Computed values

F3Fe (Pm-3m) by DFT (PBE) -> cell volume 58.84 Å³, number of atoms in the cell 4
ScBiSe (P4/nmm) by DFT-LDA -> cell volume (6 atoms) 143.5 Å³, volume per atom 23.92 Å³
AgCo2Zr (Fm-3m) by r2SCAN meta-GGA -> conventional cell volume 244.3 Å³, number of formula units Z 4, volume per atom 15.27 Å³
AsBe2P3Si2 (C2) by HSE06 hybrid DFT -> cell volume V 273.8 Å³, number of formula units Z 2
CsCl-type HfRu by HSE06 hybrid DFT -> conventional cell volume (Z = 1) 33.68 Å³, volume per atom 16.84 Å³
xenotime O4PY by r2SCAN+rVV10 -> unit cell volume 284.6 Å³, number of atoms in the cell 24
PdYZn2 (Pmmn) by r2SCAN meta-GGA -> cell volume 148.3 Å³, number of atoms in the cell 8, volume per atom 18.54 Å³
GaMgRu (I4mm) by HSE06 hybrid DFT -> unit cell volume (Z = 2) 92.02 Å³, volume per atom 15.34 Å³
Cs2F6Re (P-3m1) by SevenNet-0 (machine-learned potential) -> unit-cell volume 180.0 Å³, number of formula units Z 1, volume per atom 20.00 Å³
RuIr5 (Cmmm) by MACE-MPA-0 (machine-learned potential) -> unit cell volume 171.6 Å³, number of formula units Z 2
WB2 (R-3m) by r2SCAN meta-GGA -> conventional cell volume (hexagonal axes, Z = 3) 85.85 Å³
S8Ti5Zr (Cmmm) by r2SCAN meta-GGA -> volume of the unit cell (28 atoms) 480.1 Å³
fcc Re by MS2 -> cell volume V (4 atoms) 58.07 Å³
Mn (R-3m) by DFT (PBEsol) -> cell volume V (hexagonal axes, 9 atoms) 92.94 Å³, volume per atom 10.33 Å³
CuMo3Ti4 (Pmmm) by DFT (PBEsol) -> unit cell volume (8 atoms) 119.8 Å³
NiO4V (Cmcm) by r2SCAN+U -> cell volume V (Z = 4) 267.8 Å³, volume per atom 11.16 Å³